Simulation summary

Within r²SCAN, PdBa₄O in C2/c is found to have an electrons per atom (filled shells, Ba 5p) of 5.9, a band centre from the Fermi level (filled shells, Ba 5p) of -14.25 eV, an electrons per atom (filled shells, Pd 4d) of 9.7, a band centre from the Fermi level (filled shells, Pd 4d) of -2.84 eV, an electrons per atom (filled shells, O 2p) of 5.3 and a band centre from the Fermi level (filled shells, O 2p) of -3.61 eV. Within r²SCAN, Rh₄Y₃Ge₄ in Immm is found to have an electrons per atom (filled shells, Ge 4p) of 2.8 and a band centre from the Fermi level (filled shells, Ge 4p) of -3.20 eV. Within r²SCAN, Al₄NiFeY₂ in Amm2 is found to have an electrons per atom (filled shells, Al 3p) of 2.3 and a band centre from the Fermi level (filled shells, Al 3p) of -2.74 eV. Within r2SCAN+rVV10, Bi₂AuK₂Rb₃ in R3̄m is found to have an electrons per atom (filled shells, Bi 6s) of 1.8, a band centre from the valence band top (filled shells, Bi 6s) of -9.73 eV, an electrons per atom (filled shells, Bi 6p) of 4.5 and a band centre from the valence band top (filled shells, Bi 6p) of -0.87 eV. Within r²SCAN, K₃AlP₂O₈ in C2/m is found to have an electrons per atom (filled shells, K 3p) of 6.0, a band centre from the valence band top (filled shells, K 3p) of -11.71 eV, an electrons per atom (filled shells, Al 3p) of 0.8, a band centre from the valence band top (filled shells, Al 3p) of -5.90 eV, an electrons per atom (filled shells, P 3p) of 1.1 and a band centre from the valence band top (filled shells, P 3p) of -5.08 eV. Within r²SCAN, LiHC₂O₂ in P1̄ is found to have an electrons per atom (filled shells, H 1s) of 0.7, a band centre from the valence band top (filled shells, H 1s) of -4.99 eV, an electrons per atom (filled shells, C 2p) of 2.4, a band centre from the valence band top (filled shells, C 2p) of -4.57 eV, an electrons per atom (filled shells, O 2p) of 4.8 and a band centre from the valence band top (filled shells, O 2p) of -2.49 eV. AuBaTe₂ in I4̄2d was studied in r2SCAN+rVV10, where its electrons per atom (filled shells, Ba 5p) equals 6.0, its band centre from the Fermi level (filled shells, Ba 5p) equals -13.84 eV, its electrons per atom (filled shells, Au 5d) equals 9.7, its band centre from the Fermi level (filled shells, Au 5d) equals -4.62 eV, its electrons per atom (filled shells, Te 5s) equals 1.9 and its band centre from the Fermi level (filled shells, Te 5s) equals -11.26 eV. Within r²SCAN, Cu₃MgCa₃ in Cmcm is found to have an electrons per atom (filled shells, Cu 3d) of 9.9 and a band centre from the Fermi level (filled shells, Cu 3d) of -3.02 eV. Zn₃Ti₃C in Fd3̄m was studied in r²SCAN, where its electrons per atom (filled shells, Ti 3d) equals 3.0, its band centre from the Fermi level (filled shells, Ti 3d) equals -1.85 eV, its electrons per atom (filled shells, Zn 3d) equals 9.9, its band centre from the Fermi level (filled shells, Zn 3d) equals -7.52 eV, its electrons per atom (filled shells, C 2p) equals 3.5 and its band centre from the Fermi level (filled shells, C 2p) equals -3.41 eV. Within r²SCAN, Ti6ZnTe2 in P-62m is found to have an electrons per atom (filled shells, Te 5p) of 4.4 and a band centre from the Fermi level (filled shells, Te 5p) of -5.35 eV. SnZn₂Au in Cm was studied in r²SCAN, where its electrons per atom (filled shells, Sn 5p) equals 3.3 and its band centre from the Fermi level (filled shells, Sn 5p) equals -3.35 eV. IrLa₂K₂O₇ in R3̄c was studied in r²SCAN, where its electrons per atom (filled shells, K 3p) equals 5.9, its band centre from the valence band top (filled shells, K 3p) equals -12.30 eV, its electrons per atom (filled shells, La 5d) equals 1.2, its band centre from the valence band top (filled shells, La 5d) equals -2.33 eV, its electrons per atom (filled shells, La 4f) equals 0.2 and its band centre from the valence band top (filled shells, La 4f) equals -1.51 eV. Within r²SCAN, Tl₃B₁₂H₁₂Cl in R3̄m is found to have an electrons per atom (filled shells, Cl 3p) of 5.5 and a band centre from the valence band top (filled shells, Cl 3p) of -0.52 eV. Within r²SCAN, In₂BiTeO₈ in Cmmm is found to have an electrons per atom (filled shells, O 2p) of 4.9 and a band centre from the Fermi level (filled shells, O 2p) of -3.51 eV. WSnO₄ in P2/c was studied in r²SCAN, where its electrons per atom (filled shells, Sn 5s) equals 1.7, its band centre from the valence band top (filled shells, Sn 5s) equals -3.87 eV, its electrons per atom (filled shells, Sn 5p) equals 0.9, its band centre from the valence band top (filled shells, Sn 5p) equals -3.88 eV, its electrons per atom (filled shells, W 5d) equals 3.1 and its band centre from the valence band top (filled shells, W 5d) equals -5.40 eV. Within r²SCAN, aragonite-type NdBO₃ is found to have an electrons per atom (filled shells, Nd 5d) of 1.1, a band centre from the valence band top (filled shells, Nd 5d) of -2.90 eV, an electrons per atom (filled shells, B 2p) of 1.0, a band centre from the valence band top (filled shells, B 2p) of -4.28 eV, an electrons per atom (filled shells, O 2p) of 4.9 and a band centre from the valence band top (filled shells, O 2p) of -2.51 eV.